DFT results

| Formula | Space group | Theory | Result |
|---|---|---|---|
| MnTlBr₃ | Cmcm, orthorhombic | r²SCAN+U+rVV10 | net magnetization 0.0 μB per atom |
| Nb₂CaS₆ | P1, triclinic | r2SCAN | V/N 23 Å³/atom |